PET-MAD-S 1.6 (machine-learned potential) predicts that La3ScZn4 [P4/mmm, #123] has a unit cell volume (8 atoms) of 192.1 Å³.

optB88-vdW gives CuInClBr [Amm2, #38] a unit cell volume (Z = 2) of 204.4 Å³ and a volume per atom of 25.55 Å³.

rev-vdW-DF2 gives Ti2VS2Se4 [P3m1, #156] a unit cell volume of 180.4 Å³ and a number of formula units Z of 1.

DFT-LDA gives Mg3Cd2O5 [Immm, #71] a unit cell volume of 214.8 Å³ and a number of formula units Z of 2.